Calculated properties

zinc-blende GaAs, complex of a beryllium dopant on a gallium site and a silicon dopant on an arsenic site | HSE | magnetic moment (q = 0): 0 Bohr magnetons | magnetic moment (q = -1): 1 Bohr magnetons | magnetic moment (q = -2): 0 Bohr magnetons
orthorhombic Ag2SO4 (#70) | r²SCAN | dω_max/dP: 5.9 cm-1/GPa | Grüneisen parameter of the highest-frequency mode: 0.35 | lowest mode gamma of vibrations at 50 cm-1 or higher: -3.9 | B_0: 64 GPa
Ba2Ag2Sn (#71) | r²SCAN | bulk modulus B: 38 GPa
Ti4CrCo3 (#123) | r²SCAN | bare plasma frequency ω_pl: 3.58 eV | square root of the mean-square Fermi velocity: 3.53 ×10⁵ m/s | ρλ: 14.3 ×10⁻¹⁶ Ω m² | smallest principal plasma frequency: 2.64 eV | highest plasma frequency ω_p in any direction: 3.97 eV | best-axis ρλ: 11.6 ×10⁻¹⁶ Ω m²
Ca4Ag2AuIn (#166) | r²SCAN | C11: 75.1 GPa | C12: 31.9 GPa | C13: 24.8 GPa | C33: 86.9 GPa | C44: 20.2 GPa | C14: -3.9 GPa
Ru6Ga5Al (#65) | r²SCAN | bare plasma frequency ω_pl: 6.62 eV | square root of the mean-square Fermi velocity: 5.13 ×10⁵ m/s | ρλ: 6.62 ×10⁻¹⁶ Ω m² | smallest principal plasma frequency: 6.35 eV | highest plasma frequency ω_p in any direction: 6.78 eV | best-axis ρλ: 6.21 ×10⁻¹⁶ Ω m²
Sr3Ni2O5 (#71) | r²SCAN | V/N: 13.6 Å^3/atom
PbC4NH5S2 (#2) | HSE | calculated minimum vertical gap between the valence and conduction bands: 3.15 eV | bandgap calculated with spin–orbit coupling (SOC): 2.65 eV | calculated minimum direct band gap with spin-orbit coupling: 2.80 eV
double perovskite La2ZnMnO6 | r²SCAN+U | C11: 289 GPa | C12: 120 GPa | C13: 137 GPa | C22: 231 GPa | C23: 99.6 GPa | C33: 255 GPa
BaAl2Ge2O8 (#15), hydrogen in an interstitial position | HSE | ε(+/−) − E_v: 4.36 eV | E_c − ε(+/−): 1.57 eV
NaPF6 (#225), holes | HSE06 + spin-orbit coupling (remark: The holes are so heavy that they may hop rather than move in bands, which the calculation assumes) | (PF/τ)_max (300 K): 20 ×10¹⁰ W/(m K² s) | (PF/τ)_max (600 K): 18 ×10¹⁰ W/(m K² s) | (PF/τ)_max (900 K): 15 ×10¹⁰ W/(m K² s)
CdSiAsP (#9) | r²SCAN with HSE06 band edges | Fermi-level limit for hole doping measured upward from the top of the valence band: -0.17 eV | n-type Fermi-level limit below the conduction band edge: 0.13 eV
CrNi9Ge2 (#123) | r²SCAN | 3d-projected electron count per Cr site in the occupied bands: 5.1 | band center ε_3d − E_F of occupied Cr states: -2.55 eV | 3d-projected electron count per Ni site in the occupied bands: 8.9 | band center ε_3d − E_F of occupied Ni states: -2.07 eV | 4s-projected electron count per Ge site in the occupied bands: 1.5 | band center ε_4s − E_F of occupied Ge states: -9.92 eV
CaFe2O4-type CaGa2O4 | r²SCAN, harmonic | phonon cutoff frequency from r2SCAN: 679 1/cm | minimum phonon frequency at zone-boundary points that double the primitive cell (r2SCAN, imaginary shown as negative): 64 1/cm | upper edge divided by lower edge of the lowest-frequency gap in the r2SCAN phonon spectrum (set to 1 without a gap): 1
SrCu2O2 (#70), selenium dopant on a copper site, 1/12 substitution | r²SCAN (remark: doubtful: two programs disagree under PBEsol) | c lattice constant: 9.736 angstrom | volume change per atom: 3.133 %
CaY2SnN (P4/mmm), neutral Sn interstitial, 30-atom cell, from the pure elements | TM (remark: doubtful: it includes the strain energy of another functional's geometry) | E_form: 1.79 eV
TlCu(SeO4)(OH) (#11) | r²SCAN+U | electric field gradient V_zz at H: 3.97 ×10²¹ V/m² | hydrogen electric field gradient (EFG) asymmetry parameter: 0.03 | absolute value of the nuclear quadrupole coupling constant of hydrogen: 0.275 MHz | highest ν_NQR(H): 0.208 MHz | electric field gradient V_zz at Se: 6.92 ×10²¹ V/m² | selenium electric field gradient (EFG) asymmetry parameter: 0.31
Sc3NiC4 (#71) | r²SCAN | N_3d(E_F) of Sc in states/(eV·Sc atom): 0.26 | N_3d(E_F) of Ni in states/(eV·Ni atom): 0.37 | N_2p(E_F) of C in states/(eV·C atom): 0.11
Tm2Ni2Sn (#127) | r²SCAN | density ρ: 10.18 g/cm3 | decomposition energy ΔE_d (compound minus competing phases): 18 meV/atom | electronic density of states at the Fermi level N(E_F): 0.54 per eV per atom
dissakisite-(La) (CaLaMgAl2Si3O12(OH)) | r²SCAN (remark: without LO-TO splitting) | highest optical phonon frequency at Γ: 3315 1/cm
(ZrO2)0.592(Sc2O3)0.191(Ta2O5)0.125(MgO)0.092 glass | r²SCAN+rVV10 (remark: a learned potential made the glass) | density ρ: 5.65 g/cm3
Ag3Al (#221) | r²SCAN | density of states N(E) averaged over approximately E_F ± 0.2 eV: 0.282 states/eV per atom | ⟨v_F⟩: 12.37 10⁵ m/s | direction-averaged Drude plasma frequency: 8.535 eV | product of resistivity and electron mean free path, averaged over directions: 8.852 10⁻¹⁶ Ω m²
NiBi2 (#205), (110)-oriented surface, 6.9 Å thick | HSE (remark: doubtful: it includes the strain energy of another functional's geometry) | surface energy: 0.47 J/m²
Gd5O4(SeO3)2Br3 (C2/m) | r²SCAN | V/N: 17.3 Å^3/atom
HgIn2S4 thiospinel, neutral sulfur vacancy, 28-atom supercell | M05-2X | calculated widest band gap in the vicinity of the Fermi level: 3.826 eV | calculated E_LUMO − E_HOMO: 3.826 eV [observed: undoped HgIn2S4 (spinel, Fd-3m): band gap = 2.0 eV (300 K, direct, optical)]
MnGaSn (#139) | r²SCAN | N_3d(E_F) of Mn in states/(eV·Mn atom): 0.65 | N_4s(E_F) of Ga in states/(eV·Ga atom): 0.066 | N_4p(E_F) of Ga in states/(eV·Ga atom): 0.23 | N_5s(E_F) of Sn in states/(eV·Sn atom): 0.045 | N_5p(E_F) of Sn in states/(eV·Sn atom): 0.29
TiCu7 (#225) | PBEsol+SOC | density of states N(E) averaged over approximately E_F ± 0.2 eV: 0.721 states/eV per atom | maximum site-projected spin moment: 0.528 Bohr magnetons | maximum absolute local orbital moment: 0.005 Bohr magnetons
BaPd2S4 (P21/m) | r²SCAN | distance to the convex hull: 0.0 meV/atom | cohesion energy: 4.16 eV atom⁻¹ | density ρ: 5.05 g/cm3
IrGe4(10-10) (P3_121)/NdGa2(10-11) (P6/mmm) junction | r²SCAN+rVV10 | work of separation: 2.01 J/m² | shortest interfacial contact distance: 2.52 angstrom | contact potential difference Φ(film) − Φ(substrate): 0.73 eV
B5C95 glass (density 3.021 g/cm³) | r²SCAN+rVV10 (remark: a learned potential made the glass) | Cahill–Pohl κ_min at room temperature: 1.8 W/m·K | Cahill-Pohl minimum thermal conductivity at high temperature: 5.5 W/m·K | v_L: 15.3 km s⁻¹ | shear wave speed: 9.71 km s⁻¹
In3Mn on amorphous SiO2 | r²SCAN (remark: a learned potential made the glass) | effective workfunction Φ_eff: 4.024 eV | vacuum work function of the separated metal slab: 4.123 eV | unrelaxed work of adhesion: 0.039 J/m²
TlNiIrCl6 (#149) | r²SCAN+U+rVV10 | mean combined spin moment of each Ni atom and the polarization it induces: 2 Bohr magnetons